| Crystal | Space group | Case | Theory | Result |
|---|---|---|---|---|
| ordered Cs0.5Rb0.5LaO2 | P-6m2, No. 187 | -1.5% biaxial strain in the (0001) plane | GGA-PBEsol | E(ε) − E(0) 5.513 meV atom⁻¹; half-trace of the in-plane stress tensor (compression negative) -3.013 GPa |
| Y3Mg3RhZn2 | P-62m | - | r²SCAN | lightness (L*) 82; redness (a*) -1; yellowness (b*) 13; C* value in CIELAB color space 13 |
| iron indium sulfide (FeIn2S4) | I-42m, No. 121 | - | r2SCAN+rVV10 | rms atomic displacement of iron per Cartesian direction at 0 K 0.050 Å; rms atomic displacement of indium per Cartesian direction at 0 K 0.042 Å; rms atomic displacement of sulfur per Cartesian direction at 0 K 0.055 Å |
| intermetallic CoNiPt14 | Amm2, No. 38 | - | r²SCAN | Co spin moment magnitude (with SOC) 2.33 μB; Ni spin moment magnitude (with SOC) 1.11 μB; spin contribution to the total magnetic moment with SOC 6.33 μB per formula unit |